DFT results

When CoNi4Pd3 (I4/mmm) is calculated with r2SCAN meta-GGA, the average volume of cobalt atoms by Bader partitioning is 10.9 Å3, the average volume of nickel atoms by Bader partitioning is 10.9 Å3 and the average volume of palladium atoms by Bader partitioning is 14.9 Å3.

When Fr2CaBr4 (I4/mmm) is calculated with r2SCAN+rVV10, the average volume of francium atoms by Bader partitioning is 45.3 Å3, the average volume of calcium atoms by Bader partitioning is 13.2 Å3 and the average volume of bromine atoms by Bader partitioning is 42.8 Å3.

When Y3Ir7B2 (R-3m) is calculated with r2SCAN meta-GGA, the average volume of yttrium atoms by Bader partitioning is 13.9 Å3, the average volume of iridium atoms by Bader partitioning is 19.0 Å3 and the average volume of boron atoms by Bader partitioning is 6.7 Å3.

We ran r2SCAN+rVV10 on Ag2InGeSe4 (Pmn21) and found that its average volume of silver atoms by Bader partitioning is 23.6 Å3, its average volume of indium atoms by Bader partitioning is 22.4 Å3, its average volume of germanium atoms by Bader partitioning is 18.5 Å3 and its average volume of selenium atoms by Bader partitioning is 31.1 Å3.

When HfTa6Sn6 (P6/mmm) is calculated with r2SCAN meta-GGA, the average volume of hafnium atoms by Bader partitioning is 17.8 Å3, the average volume of tantalum atoms by Bader partitioning is 17.4 Å3 and the average volume of tin atoms by Bader partitioning is 24.5 Å3.

We ran r2SCAN+rVV10 on NiRu3Sb12 (R-3) and found that its average volume of nickel atoms by Bader partitioning is 14.5 Å3, its average volume of ruthenium atoms by Bader partitioning is 19.6 Å3 and its average volume of antimony atoms by Bader partitioning is 26.5 Å3.

We ran r2SCAN meta-GGA on Y3Au7Al4 (C2/m) and found that its average volume of yttrium atoms by Bader partitioning is 15.6 Å3, its average volume of gold atoms by Bader partitioning is 27.1 Å3 and its average volume of aluminum atoms by Bader partitioning is 8.9 Å3.

When C11H9AgClN3S (P-1) is calculated with r2SCAN+rVV10, the average volume of silver atoms by Bader partitioning is 23.9 Å3, the average volume of carbon atoms by Bader partitioning is 10.0 Å3, the average volume of nitrogen atoms by Bader partitioning is 12.8 Å3, the average volume of hydrogen atoms by Bader partitioning is 6.4 Å3, the average volume of sulfur atoms by Bader partitioning is 22.9 Å3 and the average volume of chlorine atoms by Bader partitioning is 32.1 Å3.

When Ta5W2 (R-3m) is calculated with r2SCAN meta-GGA, the average volume of tantalum atoms by Bader partitioning is 16.3 Å3 and the average volume of tungsten atoms by Bader partitioning is 19.8 Å3.

We ran r2SCAN meta-GGA on BaAu4Ge3 (P4/mmm) and found that its average volume of barium atoms by Bader partitioning is 24.7 Å3, its average volume of gold atoms by Bader partitioning is 23.5 Å3 and its average volume of germanium atoms by Bader partitioning is 18.1 Å3.

When NbCoSi (Pnma) is calculated with r2SCAN meta-GGA, the average volume of niobium atoms by Bader partitioning is 13.4 Å3, the average volume of cobalt atoms by Bader partitioning is 12.5 Å3 and the average volume of silicon atoms by Bader partitioning is 13.7 Å3.

When Y5PtTe4 (I4/mmm) is calculated with r2SCAN+rVV10, the average volume of yttrium atoms by Bader partitioning is 16.9 Å3, the average volume of platinum atoms by Bader partitioning is 38.1 Å3 and the average volume of tellurium atoms by Bader partitioning is 39.4 Å3.

We ran r2SCAN meta-GGA on MnV3Se6 (R3) and found that its average volume of manganese atoms by Bader partitioning is 11.5 Å3, its average volume of vanadium atoms by Bader partitioning is 10.7 Å3 and its average volume of selenium atoms by Bader partitioning is 26.7 Å3.

When Ti5MnGa2 (I4/mmm) is calculated with r2SCAN meta-GGA, the average volume of titanium atoms by Bader partitioning is 12.5 Å3, the average volume of manganese atoms by Bader partitioning is 20.8 Å3 and the average volume of gallium atoms by Bader partitioning is 20.4 Å3.

We ran r2SCAN+rVV10 on C10H14Cl2CoN2O2 (P-1) and found that its average volume of nitrogen atoms by Bader partitioning is 12.5 Å3, its average volume of hydrogen atoms by Bader partitioning is 4.8 Å3, its average volume of cobalt atoms by Bader partitioning is 9.8 Å3, its average volume of carbon atoms by Bader partitioning is 10.1 Å3, its average volume of oxygen atoms by Bader partitioning is 16.6 Å3 and its average volume of chlorine atoms by Bader partitioning is 31.0 Å3.

When potassium yttrium sulfate (KY(SO4)2) (R-3) is calculated with r2SCAN meta-GGA, the average volume of potassium atoms by Bader partitioning is 20.2 Å3, the average volume of yttrium atoms by Bader partitioning is 12.6 Å3, the average volume of sulfur atoms by Bader partitioning is 3.5 Å3 and the average volume of oxygen atoms by Bader partitioning is 16.5 Å3.